Calculated properties

HSE12s run on PbTiO3 in R3m finished: volume of the unit cell (hexagonal axes) = 183.6 Å³, number of atoms in the cell = 15
r2SCAN+U+rVV10 run on alpha-MnS in Fm3̄m finished: volume of the unit cell (Z = 4) = 140.6 Å³
r2SCAN run on bcc Sn in Im-3m finished: volume of the unit cell = 53.93 Å³, number of atoms in the cell = 2
MACE-MPA-0 (machine-learned potential) run on FeSi₃Zr₂ in P6₃/mmc finished: volume of the unit cell = 175.3 Å³, number of atoms in the cell = 12
PBEsol run on BeLaNi₄ in P6̄m2 finished: volume of the unit cell (6 atoms) = 79.74 Å³, volume per atom = 13.29 Å³
r2SCAN run on NaPd₃Tl₆ in P6/mmm finished: volume of the unit cell = 239.1 Å³, number of formula units Z = 1
HSE03 run on Ba₂F₂FeO₂ in I4/mmm finished: volume of the unit cell (14 atoms) = 242.2 Å³
r2SCAN-L run on Cu₂GeSb₂SiTi₂ in P4̄m2 finished: volume of the unit cell = 136.8 Å³, number of formula units Z = 1
r2SCAN run on Y2AsN in P4/mmm finished: volume of the unit cell (4 atoms) = 80.13 Å³
vdW-DF-cx run on YbB6 in Pm-3m finished: volume of the unit cell = 69.44 Å³, number of formula units Z = 1
r2SCAN run on As₈Ge₈Ta₇W in P4mm finished: volume of the unit cell (24 atoms) = 403.7 Å³, volume per atom = 16.82 Å³
PBEsol run on BrF₃PdRbTl in Pm finished: volume of the unit cell (Z = 1) = 155.4 Å³
PBE run on NiSc₅Si₄ in C2/c finished: volume of the unit cell = 724.4 Å³, number of formula units Z = 4
r2SCAN run on BRbSe₃ in P2₁/c finished: volume of the unit cell = 553.8 Å³, number of atoms in the cell = 20
PBEsol run on Ba2Ag5AsSe5S in Cm finished: volume of the unit cell (28 atoms) = 661.3 Å³
revPBE run on rock-salt CTa finished: volume of the unit cell = 90.82 Å³, number of formula units Z = 4